* Ta6O (C2/m, #12), pressurized to 20 GPa: PBEsol lowest ω_opt(Γ) (< 0 if imaginary) 99.14 cm⁻¹